At the r2SCAN + spin-orbit coupling level, InSnICl₂ in P1 shows a r2SCAN band gap with spin-orbit coupling of 2.12 eV.
At the r2SCAN+rVV10 with HSE06 band edges level, In-site Sn (Sn_In) in In₂TeSe₄ in I4/m (in the growth limit that most favours this defect) (remark: further charges may be stable) shows a defect formation energy at the valence band maximum (q = +1) of -0.54 eV and a defect formation energy at the valence band maximum (q = -1) of 2.33 eV.